Computed values

| compound | symmetry | functional | result |
|---|---|---|---|
| BaAu<sub>2</sub>Ga<sub>6</sub> | P4/mmm | r²SCAN | mean Bader charge (Ba) 1.33 e; mean Bader charge (Au) -0.88 e; mean Bader charge (Ga) 0.07 e |
| MgMo<sub>2</sub>Rh<sub>3</sub> | P4/mmm | PBEsol | lowest optical phonon at the zone centre (negative if imaginary) 92.47 cm⁻¹ |